* TiSnO4 (P-421m): r²SCAN volumetric mass density 5.67 g/cm3, formation energy with respect to competing phases 43 meV/atom, cohesive energy (E_coh) 5.75 eV atom⁻¹